Computed values

| Compound | Space group | Case | Theory | Result |
|---|---|---|---|---|
| monoclinic Sr5P8 | C2/m, #12 | T = 300 K | r2SCAN+rVV10 | third-order anharmonic force in classically sampled thermal configurations as a percent of the harmonic force 18; 4ph percentage of the scattering rate of heat-carrying modes 13; percentage of lattice thermal conductivity from wave-like tunnelling 5 |
| monoclinic SnWO4 | P21/c, #14 | T = 300 K | r2SCAN | third-order anharmonic force in classically sampled thermal configurations as a percent of the harmonic force 15; 4ph percentage of the scattering rate of heat-carrying modes 17; percentage of lattice thermal conductivity from wave-like tunnelling 22 |
| Ag2CdSiTe4 | I-42m | at 300 K | r2SCAN+rVV10 | third-order anharmonic force in classically sampled thermal configurations as a percent of the harmonic force 23; 4ph percentage of the scattering rate of heat-carrying modes 31; percentage of lattice thermal conductivity from wave-like tunnelling 13 |
| monoclinic YMoN3 | C2/c, #15 | T = 300 K | r2SCAN | third-order anharmonic force in classically sampled thermal configurations as a percent of the harmonic force 13; 4ph percentage of the scattering rate of heat-carrying modes 5; percentage of lattice thermal conductivity from wave-like tunnelling 6 |
| orthorhombic Sr2BN2F | Pnma, #62 | T = 300 K | r2SCAN | third-order anharmonic force in classically sampled thermal configurations as a percent of the harmonic force 18; 4ph percentage of the scattering rate of heat-carrying modes 20; percentage of lattice thermal conductivity from wave-like tunnelling 10 |
| Sn3Ge | P-4m2 | at 300 K | r2SCAN | third-order anharmonic force in classically sampled thermal configurations as a percent of the harmonic force 16; 4ph percentage of the scattering rate of heat-carrying modes 15; percentage of lattice thermal conductivity from wave-like tunnelling 0.00 |
| rhombohedral Rh2(SO4)3 | R-3, #148 | T = 300 K | r2SCAN | third-order anharmonic force in classically sampled thermal configurations as a percent of the harmonic force 14 |
| monoclinic MnV3O8 | Cm, #8 | T = 600 K | r2SCAN+U | third-order anharmonic force in classically sampled thermal configurations as a percent of the harmonic force 26; 4ph percentage of the scattering rate of heat-carrying modes 14; percentage of lattice thermal conductivity from wave-like tunnelling 32 |
| rhombohedral LaGa3(BO3)4 | R32, #155 | T = 600 K | r2SCAN | third-order anharmonic force in classically sampled thermal configurations as a percent of the harmonic force 18; 4ph percentage of the scattering rate of heat-carrying modes 24; percentage of lattice thermal conductivity from wave-like tunnelling 28 |
| tetragonal Na2Zn2O3 | P43212, #96 | T = 300 K | r2SCAN | third-order anharmonic force in classically sampled thermal configurations as a percent of the harmonic force 24; 4ph percentage of the scattering rate of heat-carrying modes 10; percentage of lattice thermal conductivity from wave-like tunnelling 17 |
| orthorhombic Zn2InTaN4 | Pmn21, #31 | T = 600 K | r2SCAN | third-order anharmonic force in classically sampled thermal configurations as a percent of the harmonic force 23; 4ph percentage of the scattering rate of heat-carrying modes 14; percentage of lattice thermal conductivity from wave-like tunnelling 2 |
| trigonal AgCoRhF6 | P312, #149 | T = 600 K | r2SCAN+U | third-order anharmonic force in classically sampled thermal configurations as a percent of the harmonic force 29; 4ph percentage of the scattering rate of heat-carrying modes 25; percentage of lattice thermal conductivity from wave-like tunnelling 34 |
| Ta5N6 | P63/mcm | at 600 K | r2SCAN | third-order anharmonic force in classically sampled thermal configurations as a percent of the harmonic force 18; 4ph percentage of the scattering rate of heat-carrying modes 18; percentage of lattice thermal conductivity from wave-like tunnelling 8 |
| orthorhombic RbFe2Se3 | Cmcm, #63 | T = 300 K | r2SCAN+rVV10 | third-order anharmonic force in classically sampled thermal configurations as a percent of the harmonic force 21; 4ph percentage of the scattering rate of heat-carrying modes 22; percentage of lattice thermal conductivity from wave-like tunnelling 8 |
| rhombohedral MgGa2Se4 | R-3m, #166 | T = 600 K | r2SCAN+rVV10 | third-order anharmonic force in classically sampled thermal configurations as a percent of the harmonic force 26; 4ph percentage of the scattering rate of heat-carrying modes 17; percentage of lattice thermal conductivity from wave-like tunnelling 3 |
| CuAl2-type Ta2Ni | - | T = 600 K | r2SCAN | third-order anharmonic force in classically sampled thermal configurations as a percent of the harmonic force 15; 4ph percentage of the scattering rate of heat-carrying modes 10; percentage of lattice thermal conductivity from wave-like tunnelling 1 |